Simulation summary

monoclinic copper monoxide (No. 15)
functional: MS2
volume of the unit cell: 86.56 Å³
number of atoms in the cell: 8
volume per atom: 10.82 Å³

GeH2Br2 (P21)
functional: r2SCAN+D4
volume of the unit cell (Z = 4): 503.8 Å³

beta-ruthenium tetraphosphide (No. 2)
functional: r2SCAN+D3
volume of the unit cell (Z = 3): 230.9 Å³

cesium hexabromostannate(IV) (Cs<sub>2</sub>SnBr<sub>6</sub>) (No. 225)
functional: PET-OMat-S (machine-learned potential)
volume of the unit cell: 1434 Å³
number of atoms in the cell: 36
volume per atom: 39.84 Å³

Bi<sub>3</sub>SbTe<sub>6</sub> (No. 11)
functional: r2SCAN+rVV10
volume of the unit cell (Z = 2): 714.4 Å³

Ba<sub>3</sub>Cu<sub>2</sub>O<sub>5</sub>S<sub>2</sub>Sc<sub>2</sub> (No. 139)
functional: PBEsol
volume of the unit cell (28 atoms): 452.5 Å³

B<sub>2</sub>Lu<sub>2</sub>O<sub>4</sub>SSe (No. 8)
functional: r2SCAN
volume of the unit cell (20 atoms): 358.3 Å³
volume per atom: 17.91 Å³

titanium disilicide (TiSi<sub>2</sub>) (No. 225)
functional: PET-OMat-S (machine-learned potential)
volume of the unit cell: 209.3 Å³
number of atoms in the cell: 12
volume per atom: 17.45 Å³

Au<sub>2</sub>BaP<sub>2</sub>Sr (No. 164)
functional: PET-OMAD-S (machine-learned potential)
volume of the unit cell: 141.8 Å³
number of formula units Z: 1

AsCa<sub>2</sub>I (No. 166)
functional: HSE06+D3
volume of the unit cell (hexagonal axes): 349.8 Å³
number of formula units Z: 3

BaNb<sub>2</sub>O<sub>6</sub>Sr (No. 123)
functional: PBEsol
volume of the unit cell: 132.3 Å³
number of formula units Z: 1

O<sub>5</sub>TaV (No. 6)
functional: PBEsol
volume of the unit cell: 86.33 Å³
number of formula units Z: 1
volume per atom: 12.33 Å³

AgAsCl<sub>6</sub>K<sub>2</sub> (No. 225)
functional: r2SCAN+rVV10
volume of the unit cell: 1060 Å³
number of formula units Z: 4

S<sub>3</sub>TaTl (No. 62)
functional: r2SCAN+D4
volume of the unit cell: 465.6 Å³
number of formula units Z: 4

Au<sub>2</sub>BiIn<sub>2</sub>Sn (No. 160)
functional: PBEsol
volume of the unit cell (hexagonal axes, 18 atoms): 448.8 Å³

B27 titanium monosilicide
functional: r2SCAN+D3(BJ)
volume of the unit cell (Z = 4): 115.7 Å³

In4N2AsSb (Pmm2)
functional: LDA
volume of the unit cell (8 atoms): 175.3 Å³

BCuOSe (No. 9)
functional: PBEsol
volume of the unit cell (Z = 4): 203.7 Å³

Ag<sub>2</sub>BaPd<sub>4</sub>Sr<sub>3</sub> (No. 5)
functional: AM05
volume of the unit cell: 483.8 Å³
number of atoms in the cell: 20

LuPt<sub>5</sub>Si (No. 123)
functional: r2SCAN
volume of the unit cell: 113.0 Å³
number of atoms in the cell: 7

Ge<sub>6</sub>N<sub>8</sub>Sr (No. 44)
functional: PET-MAD-S 1.6 (machine-learned potential)
volume of the unit cell: 408.6 Å³
number of atoms in the cell: 30

Al<sub>2</sub>CuIr<sub>2</sub>MnZr<sub>2</sub> (No. 115)
functional: r2SCAN
volume of the unit cell (Z = 1): 126.0 Å³

cubic aluminium arsenide
functional: PBE+D3(BJ)
volume of the unit cell (8 atoms): 182.6 Å³

Co<sub>3</sub>MnNi<sub>3</sub>Pt<sub>3</sub>W<sub>2</sub> (No. 2)
functional: MACE-MPA-0 (machine-learned potential)
volume of the unit cell: 157.2 Å³
number of atoms in the cell: 12
volume per atom: 13.10 Å³

ScCo2 (Fd-3m)
functional: r2SCAN
volume of the unit cell: 327.8 Å³
number of formula units Z: 8

Bi4TeSeS (P2_1/m, No. 11)
functional: r2SCAN+D3(BJ)
volume of the unit cell: 440.2 Å³
number of atoms in the cell: 14

La<sub>2</sub>Sc (No. 71)
functional: PET-OMat-S (machine-learned potential)
volume of the unit cell: 196.8 Å³
number of formula units Z: 2

MgTa2O6 (C2/m)
functional: MACE-MPA-0 (machine-learned potential)
remark: doubtful: the cells may differ in a second way, such as a distortion that only some of them made, so their differences needn't come from the stated change
volume of the unit cell: 230.0 Å³
number of atoms in the cell: 18

Te<sub>3</sub>Ti<sub>2</sub> (No. 12)
functional: PET-OMAD-S (machine-learned potential)
volume of the unit cell: 468.3 Å³
number of formula units Z: 4

inverse Heusler Fe2CoSi (F-43m)
functional: optB88-vdW
volume of the unit cell (Z = 4): 175.7 Å³
volume per atom: 10.98 Å³

Se<sub>3</sub>TeTi<sub>2</sub> (No. 187)
functional: r2SCAN+rVV10
volume of the unit cell: 283.2 Å³
number of formula units Z: 2

AsCuSr (No. 187)
functional: r2SCAN+D3(BJ)
volume of the unit cell (3 atoms): 65.87 Å³
volume per atom: 21.96 Å³